r2SCAN gives Sr₈Ru₄WTeO₂₄ [P1̄] a cell volume V of 487.9 Å³ and a number of formula units Z of 1.
r2SCAN+rVV10 gives SbTeBr [Pnma] a cell volume V (12 atoms) of 393.2 Å³ and a volume per atom of 32.77 Å³.
MACE-MPA-0 (machine-learned potential) gives CdBiAs [P3m1] a cell volume V of 84.26 Å³ and a number of atoms in the cell of 3.
PBE predicts that antiperovskite Sc₃InN [Pm3̄m] has a cell volume V of 89.54 Å³ and a number of atoms in the cell of 5.
r2SCAN gives AgScS₂ [P3m1] a cell volume V of 83.52 Å³, a number of formula units Z of 1 and a volume per atom of 20.88 Å³.
HSE06 predicts that BiInO₃ [Pnma] has a cell volume V (Z = 4) of 273.4 Å³.
PET-OMAD-S (machine-learned potential) predicts that ordered LiSn₀.₅Ge₀.₅SeS [Fmm2] has a cell volume V of 675.0 Å³ and a number of atoms in the cell of 32.
r2SCAN+rVV10 predicts that VOBr [Pmmn] has a cell volume V (Z = 2) of 107.3 Å³ and a volume per atom of 17.89 Å³.